1. Pm-3n Nb3Sn(100) on Pm-3n W(100): r2SCAN+rVV10 work of separation 6.56 J/m², shortest distance across 2.53 Å, contact potential -1.57 eV
2. ZrSe₃(001) on a TlSbTe₂(101̄4) substrate: r2SCAN+rVV10 work of separation 0.34 J/m², shortest distance across 3.30 Å, interface dipole 0.66 eV